| Crystal | Space group | Functional | Cell volume V (12 atoms) [Å³] | Volume per atom [Å³] |
|---|---|---|---|---|
| trigonal CdHg₅Te₆ | P31m | DFT (PBEsol) | 415.0 | 34.58 |